Pt3Rh (Cmmm) was studied in PBEsol+DMFT, where its electronic specific heat coefficient C_el/T equals 21.896 mJ/(mol K²).
Within PBEsol+DMFT, HfZrVSe6 (P312) is found to have an electronic specific heat coefficient C_el/T of 48.483 mJ/(mol K²).
Within PBEsol+DMFT, SrRhCoAs2 (I-4m2) is found to have an electronic specific heat coefficient C_el/T of 13.365 mJ/(mol K²).
Within PBEsol+DMFT, HfNb2MoC4 (C2/m) is found to have an electronic specific heat coefficient C_el/T of 8.512 mJ/(mol K²).
Within PBEsol+DMFT, Pt4NiCu5 (P4/mmm) (+2% biaxial strain in the (001) plane) is found to have an electronic specific heat coefficient C_el/T of 26.99 mJ/(mol K²).
T′-La2CuO4 (I4/mmm) (-2.25% biaxial strain in the (100) plane, other dimensions held) was studied in PBEsol+DMFT, where its electronic specific heat coefficient C_el/T equals 2.814 mJ/(mol K²).
Within PBEsol+DMFT, LuFeC2 (P4/nmm) is found to have an electronic specific heat coefficient C_el/T of 12.264 mJ/(mol K²).
Within PBEsol+DMFT, CoPt4Zn (P4/mmm) is found to have an electronic specific heat coefficient C_el/T of 59.688 mJ/(mol K²).
SrCu3O4 (Cmmm) (-1% uniaxial strain along [010]) was studied in PBEsol+DMFT, where its electronic specific heat coefficient C_el/T equals 25.448 mJ/(mol K²).
BaRh3Zn2 (P6/mmm) (-1.2% biaxial strain in the (0001) plane) was studied in PBEsol+DMFT, where its electronic specific heat coefficient C_el/T equals 12.684 mJ/(mol K²).
Within PBEsol+DMFT, the (11-20) surface of Cr4AuGeC2 (P-6m2) (4.3 Å film) is found to have an electronic specific heat coefficient C_el/T of 49.856 mJ/(mol K²).
The (0001) surface of V2Ru (P-3m1) (13.3 Å film) was studied in PBEsol+DMFT, where its electronic specific heat coefficient C_el/T equals 7.104 mJ/(mol K²).
Ni5Ga3 (Cmmm) was studied in PBEsol+DMFT, where its electronic specific heat coefficient C_el/T equals 12.640 mJ/(mol K²).
Within PBEsol+DMFT, TiTaCo4Ir2 (Pmm2) is found to have an electronic specific heat coefficient C_el/T of 29.352 mJ/(mol K²).
Nb6CN2 (P312) was studied in PBEsol+DMFT, where its electronic specific heat coefficient C_el/T equals 7.704 mJ/(mol K²).
the SmNi2Sb2 (100) surface (P4/nmm) (4.4 Å film) was studied in PBEsol+DMFT (remark: not the ground state), where its electronic specific heat coefficient C_el/T equals 7.705 mJ/(mol K²).
Within PBEsol+DMFT, ZrTiSn (I4/mmm) is found to have an electronic specific heat coefficient C_el/T of 10.410 mJ/(mol K²).
Within PBEsol+DMFT, RhNi7 (Fm-3m) is found to have an electronic specific heat coefficient C_el/T of 123.84 mJ/(mol K²).
Cr5Fe3 (Cmmm) was studied in PBEsol+DMFT, where its electronic specific heat coefficient C_el/T equals 76.112 mJ/(mol K²).
Within PBEsol+DMFT, the Hf4MoPd (101) surface (P4/mmm) (9.4 Å film) is found to have an electronic specific heat coefficient C_el/T of 19.242 mJ/(mol K²).
Cu2VTe3S (Cm) was studied in PBEsol+DMFT, where its electronic specific heat coefficient C_el/T equals 12.768 mJ/(mol K²).
FeGa2Al6 (P-62m) was studied in PBEsol+DMFT, where its electronic specific heat coefficient C_el/T equals 13.149 mJ/(mol K²).
Within PBEsol+DMFT, Pd3Sn (R-3m) is found to have an electronic specific heat coefficient C_el/T of 1.524 mJ/(mol K²).
Within PBEsol+DMFT, the PdAuSn (110) surface (I4mm) (7.5 Å film) is found to have an electronic specific heat coefficient C_el/T of 2.574 mJ/(mol K²).
Within PBEsol+DMFT, Mg2NiN2 (C2/m) (+1.5% biaxial strain in the (001) plane) is found to have an electronic specific heat coefficient C_el/T of 0.430 mJ/(mol K²).
PdNi2In (P4/mmm) (+2% biaxial strain in the (001) plane) was studied in PBEsol+DMFT, where its electronic specific heat coefficient C_el/T equals 28.684 mJ/(mol K²).
CsVSe2 (C2/c) was studied in PBEsol+DMFT, where its electronic specific heat coefficient C_el/T equals 61.60 mJ/(mol K²).
Within PBEsol+DMFT, Mo2AlC (P6_3/mmc) (on the lattice of Ta2AlC) is found to have an electronic specific heat coefficient C_el/T of 5.748 mJ/(mol K²).
VCrMnGe (F-43m) was studied in PBEsol+DMFT, where its electronic specific heat coefficient C_el/T equals 19.176 mJ/(mol K²).
Within PBEsol+DMFT, the (010) surface of WRh2Co (Ama2) (9.2 Å film) is found to have an electronic specific heat coefficient C_el/T of 18.264 mJ/(mol K²).
Within PBEsol+DMFT, ZrTi2N3 (I4/mmm) (-2.25% uniaxial strain along [110]) is found to have an electronic specific heat coefficient C_el/T of 6.420 mJ/(mol K²).
Within PBEsol+DMFT, a (110)-cut slab of ordered Hf0.5Zr0.5Ag (about 7 Å thick, with Ti for the outermost Zr) is found to have an electronic specific heat coefficient C_el/T of 10.258 mJ/(mol K²).